Computed values

1. CdZnSeTe [R3m, No. 160], keeping the MgZnSeTe lattice: PET-MAD-S 1.6 (machine-learned potential) (remark: without LO-TO splitting) highest optical phonon frequency at Γ 192 cm^-1
2. Mg2ZnN2 [I4/mmm], interstitial N: r2SCAN with HSE06 band edges charge-state transition level (+/0) referenced to the VBM 0.73 eV, charge-state transition level (+/0) under the CBM 0.60 eV
3. zircon ScVO₄, oxygen vacancy (Vac_{O}): DD-RSH-CAM (remark: further charges may be stable) charge-state transition level (+/0) referenced to the VBM 4.09 eV, charge-state transition level (+/0) under the CBM 1.54 eV
4. Ba₃SnN [P2₁/c, No. 14]: r2SCANh E_f -0.70 eV/atom
5. BaLa3Sc2Mg2Ge4H3 [P4/nmm], (001) surface: r2SCAN E_vac − EF 1.75 eV
6. Ca2Ni4As3P [P-4m2]: r2SCAN spectral width of the hyperbolic regime 0.00 eV, average interband contribution to Im(ε) in the 800–2500 nm range 33
7. Sr2Mg4InGa3N8 [P2/m]: r2SCAN bulk modulus K 124 GPa
8. Na₂BaSnS₄ [I4̄2m, No. 121]: r2SCAN+rVV10 convex hull distance ΔE_hull 13 meV per atom, cohesive energy Ec 3.94 eV/atom, density 3.42 g/cm^3, heat of formation with spin-orbit effects included -1.403 eV/atom; vs experiment: Na2BaSnS4 (tetragonal, I-42d): density 3.498 g/cm³ (single crystal, calculated from X-ray cell)
9. Ta1.5V0.5O5 [C2/c], random alloy: r2SCAN alloy mixing energy E_mix 13.7 meV per atom, solid-solution interaction parameter W 0.256 eV per shared site, density 7.73 g/cm^3, relative excess volume V^E/V_Vegard 0.4 %
10. Ir₂Zn₂B [P4/mbm, No. 127]: HISS density of states within about 0.4 eV of the Fermi energy 0.262 states/eV per atom
11. cubic LiBr(100) grown on tetragonal CuGaS₂(110), coincidence cell 3: r2SCAN+rVV10 work of interfacial separation 0.348 J/m^2, shortest interfacial contact distance 2.42 Å, interface dipole (ID) -0.817 eV
12. CdHF [Fmmm, No. 69]: r2SCAN+rVV10 convex hull distance ΔE_hull 86 meV per atom, cohesive energy Ec 2.70 eV/atom, density 5.32 g/cm^3